DFT-PBEsol run on InB3P2Sb2 (space group P3m1) finished: minimum optical phonon frequency ω_min at the Γ point (imaginary modes negative) = 53.06 1/cm
DFT-HSE06 run on Cd5Hg3S8 (space group P3m1), -3% biaxial strain in the (0001) plane finished: minimum optical phonon frequency ω_min at the Γ point (imaginary modes negative) = 16.46 1/cm
rev-vdW-DF2 run on PtPd2Al (space group P4/mmm) finished: minimum optical phonon frequency ω_min at the Γ point (imaginary modes negative) = 110.6 1/cm
DFT-PBEsol run on ZnAl2C (space group R-3m) finished: minimum optical phonon frequency ω_min at the Γ point (imaginary modes negative) = 28.32 1/cm
DFT-PBEsol run on ordered Sn0.5Si0.125Ge0.375 (space group Pmm2), [001], [100] shear strain component = +6.75% finished: minimum optical phonon frequency ω_min at the Γ point (imaginary modes negative) = 28.83 1/cm
PET-OMAD-S (machine-learned potential) run on Zr6Al2GaC3 (space group C2/m), -2% biaxial strain in the (001) plane finished: minimum optical phonon frequency ω_min at the Γ point (imaginary modes negative) = 95.68 1/cm
DFT (LDA) run on AgPCO (space group P21/m) finished: minimum optical phonon frequency ω_min at the Γ point (imaginary modes negative) = -46.71 1/cm
DFT-r2SCAN run on TaVS5 (space group P-1) finished: minimum optical phonon frequency ω_min at the Γ point (imaginary modes negative) = 69.81 1/cm
PET-OMat-S (machine-learned potential) run on In6P3AsSb2 (space group P3m1), -1% uniaxial strain along [1-100] finished: minimum optical phonon frequency ω_min at the Γ point (imaginary modes negative) = 24.22 1/cm
BLYP run on NiF3 (space group R-3c), with the lattice vectors of PdF3 finished: minimum optical phonon frequency ω_min at the Γ point (imaginary modes negative) = -1083 1/cm
MACE-MPA-0 (machine-learned potential) run on Cr3Co4Zn (space group R-3m) finished: minimum optical phonon frequency ω_min at the Γ point (imaginary modes negative) = 103.3 1/cm
MACE-MPA-0 (machine-learned potential) run on SrO2 (space group Immm), with the lattice vectors of CaO2 finished: minimum optical phonon frequency ω_min at the Γ point (imaginary modes negative) = 258.5 1/cm
DFT-PBEsol run on Cs2LiAgThO4 (space group Cm) finished: minimum optical phonon frequency ω_min at the Γ point (imaginary modes negative) = 47.53 1/cm, orientationally averaged electronic relative permittivity ε_r,∞ = 4.406, polarization-averaged long-wavelength refractive index = 2.099
MACE-MPA-0 (machine-learned potential) run on CsKCdO2 (space group C2/m) finished: minimum optical phonon frequency ω_min at the Γ point (imaginary modes negative) = 34.34 1/cm
DFT (LDA) run on ordered Sn0.5Ge0.5O (space group P4/nmm), +2% axial strain in the [100] direction finished: minimum optical phonon frequency ω_min at the Γ point (imaginary modes negative) = 32.52 1/cm
DFT-PBEsol run on LiBeAs (space group P63mc) finished: minimum optical phonon frequency ω_min at the Γ point (imaginary modes negative) = 138.7 1/cm, directionally averaged lattice thermal conductivity κ_L at 300 K = 12.09 W/(m K), in-plane (⊥ c) lattice thermal conductivity at 300 K = 12.09 W/(m K), κ_ph ∥ c at 300 K = 12.10 W/(m K), direction-averaged lattice contribution to the thermal conductivity at 300 K with every element isotopically pure = 12.16 W/(m K)
DFT-r2SCAN run on Ta3AlC2 (space group P63/mmc), +0.5% axial strain in the [0001] direction finished: minimum optical phonon frequency ω_min at the Γ point (imaginary modes negative) = 49.52 1/cm
PET-MAD-S 1.6+D3(BJ) (machine-learned potential) run on ordered In0.4Ga0.2Al0.4Sb (space group Imm2) finished: minimum optical phonon frequency ω_min at the Γ point (imaginary modes negative) = 35.39 1/cm, directionally averaged lattice thermal conductivity κ_L at 300 K = 11.65 W/(m K), direction-averaged lattice contribution to the thermal conductivity at 300 K with every element isotopically pure = 11.72 W/(m K)
PET-MAD-S 1.6+D3(BJ) (machine-learned potential) run on HfS2 (space group Pnma) finished: minimum optical phonon frequency ω_min at the Γ point (imaginary modes negative) = 58.35 1/cm
DFT-PBEsol run on zinc-blende AlN, +0.75% axial strain in the [111] direction finished: minimum optical phonon frequency ω_min at the Γ point (imaginary modes negative) = 643.0 1/cm, directionally averaged lattice thermal conductivity κ_L at 300 K = 273.8 W/(m K), in-plane (⊥ c) lattice thermal conductivity at 300 K = 275.4 W/(m K), κ_ph ∥ c at 300 K = 270.5 W/(m K), direction-averaged lattice contribution to the thermal conductivity at 300 K with every element isotopically pure = 274.3 W/(m K) [measured: unstrained AlN (P63mc): thermal conductivity 180 W/(m K) (ceramic, sintered), thermal conductivity 170 W/(m K) (manufacturer's data); unstrained AlN (phase not stated): thermal conductivity 181 W/(m K) (ceramic, sintered with 8% YF3, yttrium aluminate second phase)]
DFT-HSE06 run on Pt2Mo-type VNi2 (space group Immm), -2.4% biaxial strain in the (001) plane finished: minimum optical phonon frequency ω_min at the Γ point (imaginary modes negative) = 199.9 1/cm
DFT-HSE06 run on LuTaS4 (space group C2/c), +0.5% uniaxial strain along [001] finished: minimum optical phonon frequency ω_min at the Γ point (imaginary modes negative) = 69.57 1/cm
DFT-HSE06 run on MnGa2Al6 (space group P-62m) finished: minimum optical phonon frequency ω_min at the Γ point (imaginary modes negative) = 84.56 1/cm
DFT-PBEsol run on ordered In0.6Al0.4As (space group Imm2) finished: minimum optical phonon frequency ω_min at the Γ point (imaginary modes negative) = 46.95 1/cm, directionally averaged lattice thermal conductivity κ_L at 300 K = 13.21 W/(m K), direction-averaged lattice contribution to the thermal conductivity at 300 K with every element isotopically pure = 13.22 W/(m K)
DFT-HSE06 run on CdHgZn3S5 (space group R3m) finished: minimum optical phonon frequency ω_min at the Γ point (imaginary modes negative) = 28.18 1/cm
DFT-HSE06 run on Mn (space group R-3m) finished: minimum optical phonon frequency ω_min at the Γ point (imaginary modes negative) = 46.59 1/cm
DFT-PBEsol run on VRu2Hg (space group Fm-3m), under 10 GPa pressure finished: minimum optical phonon frequency ω_min at the Γ point (imaginary modes negative) = 141.7 1/cm
DFT-r2SCAN run on Ag2CdTiSe2Te2 (space group Fmm2) finished: minimum optical phonon frequency ω_min at the Γ point (imaginary modes negative) = 29.31 1/cm
DFT-PBEsol run on LaCu2SnGe (space group I4mm) finished: minimum optical phonon frequency ω_min at the Γ point (imaginary modes negative) = -25.06 1/cm
SG4 run on ordered Cd0.6Zn0.4Se0.2Te0.8 (space group I-4m2) finished: minimum optical phonon frequency ω_min at the Γ point (imaginary modes negative) = 23.44 1/cm
r2SCAN+D3(BJ)-ATM run on GaAlSb2 (space group Pmm2) finished: minimum optical phonon frequency ω_min at the Γ point (imaginary modes negative) = 47.20 1/cm
DFT-r2SCAN run on CdZn3S4 (space group R3m) finished: minimum optical phonon frequency ω_min at the Γ point (imaginary modes negative) = 41.25 1/cm, orientationally averaged electronic relative permittivity ε_r,∞ = 5.455, polarization-averaged long-wavelength refractive index = 2.336, birefringence Δn (n_e − n_o) = 0.041